First-principles data

HSE06 + spin-orbit coupling run on BiV3O9 (bismuth vanadium oxide) (space group C222_1, No. 20), n-type carriers (remark: The electrons are so heavy that they may hop rather than move in bands, which the calculation assumes) finished: Seebeck coefficient at 300 K (doping 1e+18 per cm³) = -736 μV/K, Seebeck coefficient at 300 K (doping 1e+19 per cm³) = -537 μV/K, Seebeck coefficient at 300 K (doping 1e+20 per cm³) = -339 μV/K, Seebeck coefficient at 300 K (doping 1e+21 per cm³) = -137 μV/K